DFT results

1. Ti2TaNb3 (space group Cmmm): r2SCAN calculated energy band gap 0.00 eV
2. thallium niobium fluoride TlNbF6 (space group #225): r2SCAN E_form -3.07 eV atom⁻¹
3. Al2InB2As5 (space group #1), Cm ordering, 37% unlike pairs: MS-PBEl calculated energy band gap 0.42 eV
4. Bi4SiSe7 (space group #164), Zn interstitial (Zn_i): the study of a defect (r2SCAN+rVV10, against HSE06's band edges) formation energy of the defect with the Fermi level at mid-gap, under growth conditions that favour it -0.15 eV, formation energy of the interstitial with the Fermi level at midgap, referenced to the pure element -1.08 eV
5. Sc4In3GaO12 (space group P-1): DD-RSH-CAM calculated energy band gap 5.75 eV
6. tetragonal aluminum sulfide, S on the Al site (SAl), 16h position, fractional coordinates 0, 0.02, 0.67: r2SCAN with HSE06 band edges zero-phonon transition energy for hole capture by the q = -1 defect 1.40 eV
7. sodium lithium manganese fluoride NaLiMn2F6 (space group #146): r2SCAN+U shifted to the HSE06 gap RI (long-wavelength limit) 1.45, electronic contribution to the dielectric constant 2.11, refractive index at 589 nm 1.46, optical anisotropy Δn in the long-wavelength limit 0.004, double refraction for 589 nm light 0.004, reciprocal dispersive power 73
8. neodymium cobalt gallium sulfide Nd3CoGaS7 (space group #173): r2SCAN net magnetic moment excluding 4f moments 0.00 μB per formula unit
9. intermetallic Mg5Pt6Ni (space group #71), neutral B interstitial (B_i), 36-atom supercell, elemental reference states: r2SCAN+rVV10 formation enthalpy -0.39 eV
10. intermetallic Y2NiPt4Al3 (space group #115): r2SCAN E_form -1.07 eV atom⁻¹
11. AlB2-type hafnium diboride: r2SCAN phonon-limited basal-plane resistivity at 300 K 4.687 micro-ohm cm, electron-phonon mass enhancement parameter λ 0.134, electron mean free path at 300 K 45.81 nm; vs experiment: resistivity = 10 μΩ cm
12. calcium gallium oxide Ca6Ga2O (space group #14): HSE06 calculated energy band gap 0.00 eV